With r2SCAN+rVV10, we obtain for tetragonal Au2BaBiIn (I-4m2, No. 119) a K0 of 63 GPa.
Calculations on Pr12Ni6Tl (Im-3) with r2SCAN (remark: 4f levels left out) yield a theoretical energy gap of 0.0 eV.
With HSE06, we obtain for ZnInGaSeS3 (P1) a theoretical energy gap of 2.8 eV.
With r2SCAN+rVV10, we obtain for orthorhombic BaHgSe4Sn (Ama2, No. 40) a number of 5p electrons per tin atom in filled states of 2.1, a number of 4p electrons per selenium atom in filled states of 4.8 and a mean energy of the filled selenium 4p states measured from the valence band edge of -1.77 eV.
With r2SCAN + SOC, we obtain for rhombohedral ClH4K5 (R-3m, No. 166) a valence-band spin splitting of 0.00 meV, a valence-band spin-splitting constant of 0.00 eV Å, a spin-orbit-induced spin splitting in the conduction band of 0.00 meV and a conduction-band spin-splitting constant α of 0.00 eV Å.
With r2SCAN, we obtain for orthorhombic BBe2Cu (Pnma, No. 62) a ρ of 4.62 g/cm³, an E_compound − E_competing phases of 132 meV/atom, a cohesion energy of 4.42 eV per atom and an electronic density of states at the Fermi level N(EF) of 0.10 per eV per atom.
Calculations on tetragonal Au2Ca5Cd (I4/mcm, No. 140) with r2SCAN yield a density of states at the Fermi energy of 0.66 per eV per atom.
Calculations on tetragonal Cr2Ga4Sc (I4/mmm, No. 139) with r2SCAN yield a formation energy of -0.2 eV per atom.
Calculations on a (010)-oriented surface of orthorhombic H4Rb2Zn (Pnma, No. 62) (H termination above Rb2ZnH2, from the bulk band edges) with r2SCAN yield an E_vac − E_CBM of 0.6 eV.
Calculations on tetragonal AuOSc2Y (P4/mmm, No. 123) with r2SCAN yield an unscreened Drude plasma energy of 2.67 eV, a smallest principal value of unscreened ħω_p of 2.61 eV, a lowest plasmon energy of 13.24 eV, a solar absorptivity of the opaque material of 50 %, a T_lum (film thickness 10 nm) of 28 % and a spectral width of the hyperbolic regime of 0.00 eV.
Calculations on La2Ir4PdGe3 (P-4m2) with r2SCAN yield a formation energy of -0.8 eV per atom.
Calculations on orthorhombic C5H7BrO2 (P2_12_12_1, No. 19) with r2SCAN+rVV10 shifted to the HSE06 gap yield a refractive index n along [100] at λ = 589 nm of 1.69, a refractive index nb at 589 nm of 1.73 and a refractive index for 589 nm light polarised parallel to the c-axis of 1.66.
Calculations on a Hf interstitial in tetragonal ordered Hf0.25Zr0.75O2 (I-42m, No. 121) with HSE06 (remark: further charges may be stable) yield an ε(+1/0) − Ev of 4.53 eV and an Ec − ε(+1/0) of 1.31 eV.
With r2SCAN, we obtain for hexagonal FLaO3Si (P-62c, No. 190) (for T = 300 K) a κL,a of 2.1 W/m·K, a κ_lat (b axis) of 2.1 W/m·K and a κL,c of 1.9 W/m·K.
With r2SCAN, we obtain for orthorhombic B2HoOs (Pnma, No. 62) (remark: 4f levels left out) a bandgap calculated with spin–orbit coupling (SOC) of 0.00 eV.
Calculations on substitutional F on the O site in monoclinic Cu3OPSe3 (Cm, No. 8) (in the growth limit that most favours this defect) with r2SCAN with HSE06 band edges yield a charge-state -1 formation energy (EF at the VB maximum) of 1.08 eV.
Calculations on orthorhombic Mg6SiSn2 (Immm, No. 71) with HSE06 + SOC yield a Seebeck coefficient Sa of the undoped material at 300 K of -127 μV K⁻¹, a Seebeck coefficient Sa of the undoped material at 600 K of -97 μV K⁻¹, a Seebeck coefficient Sa of the undoped material at 900 K of -88 μV K⁻¹, an intrinsic Seebeck coefficient along the b axis at 300 K of -112 μV K⁻¹, an intrinsic Seebeck coefficient along the b axis at 600 K of -123 μV K⁻¹ and an intrinsic Seebeck coefficient along the b axis at 900 K of -118 μV K⁻¹.
Calculations on triclinic CuFeO7P2 (P1, No. 1) with r2SCAN+U yield a K0 of 115 GPa.
With r2SCAN+U, we obtain for the (100) surface of Cs3NiF7 (P4/mbm) (ending in Cs over F) an outward displacement of the outermost Cs atoms relative to the slab centre of -0.06 Å.
With r2SCAN, we obtain for tetragonal ordered MgTe0.5Se0.5 (P4/mmm, No. 123) an electron effective mass of 0.27 m_0.
With r2SCAN, we obtain for orthorhombic Ni2RhW (Pmmn, No. 59) a real part of the dielectric function at 633 nm of 9.0 and an imaginary part of the relative permittivity at 633 nm of 46.
With r2SCAN+rVV10, we obtain for monoclinic C18H18O6Zn (C2, No. 5) an elastic stiffness constant C44 of 15.4 GPa, an elastic stiffness constant C55 of 5.8 GPa, an elastic stiffness constant C66 of 3.1 GPa, an elastic stiffness constant C15 of 1.9 GPa, an elastic stiffness constant C25 of 0.1 GPa and an elastic stiffness constant C35 of 0.2 GPa.
With r2SCAN, we obtain for orthorhombic Co3Hf2Ni4 (Fmmm, No. 69) a highest spin moment in any atom-centred sphere of 1.66 μ_B.
Calculations on Ta6RhIr (Pm-3) with r2SCAN yield an average Bader charge of Ta of 0.69 e, an average Bader charge of Rh of -1.82 e and an average Bader charge of Ir of -2.34 e.
Calculations on orthorhombic CoIrLaTi2 (Cmcm, No. 63) with BLYP (remark: doubtful: it includes the strain energy of another functional's geometry) yield a formation energy of -0.7 eV per atom.
With r2SCAN+rVV10, we obtain for K4TlI5 (I4/m) an electron density-of-states effective mass of 4.1 m_0, a conduction-band effective DOS at 300 K of 2.1e+20 cm^-3, an energy offset of the second conduction band from the first of 0.40 eV, a mh of 0.91 m_0, a hole DOS effective mass of 3.6 m_0 and an effective density of states at the valence band edge at 300 K of 1.7e+20 cm^-3.
Calculations on orthorhombic CoF6NaRb2 (Immm, No. 71) with r2SCAN+U yield a hull distance of 0.0 meV/atom and a ρ of 4.11 g/cm³.
Calculations on p-type carriers in monoclinic BiO3Sr (P2_1/c, No. 14) with r2SCAN + SOC (remark: The undoped crystal's own electrons and holes change the coefficient by 10 μV/K or more up to 10¹⁸ per cm³ at 600 K and up to 10¹⁹ at 900 K, and the second set's often at heavier doping and lower temperature too. Those values, of which some even have their sign reversed, hang on the gap, and on giving electrons and holes the same relaxation time. r2SCAN usually makes a gap too narrow. HSE06 gives these bands a gap of 1.06 eV) yield a thermopower at 300 K for a doping level of 1e+18 cm⁻³ of 644 μV K⁻¹, a thermopower at 300 K for a doping level of 1e+19 cm⁻³ of 446 μV K⁻¹, a thermopower at 300 K for a doping level of 1e+20 cm⁻³ of 249 μV K⁻¹ and a thermopower at 300 K for a doping level of 1e+21 cm⁻³ of 81 μV K⁻¹.
Calculations on SbO(AsO4) (P212121) with r2SCAN yield a maximum Pockels coefficient r_max of 0.57 pm/V, a (n³r)_max of 3.21 pm/V and a maximum n³r/ε with ε along the applied field of 0.44 pm/V.
With PBEsol, we obtain for orthorhombic Al2Ga3P3Sb2 (Imm2, No. 44) ((001) biaxial strain, ε = -2%) (remark: without LO-TO splitting) an ω_max(Γ) of 422 cm⁻¹.
With r2SCAN, we obtain for orthorhombic SnSr (Cmcm, No. 63) an average interband ε₂ between 800 and 2500 nm of 5.5.
With r2SCAN, we obtain for tetragonal Al2Cu2IrPdTi2 (P-4m2, No. 115) a K0 of 176 GPa.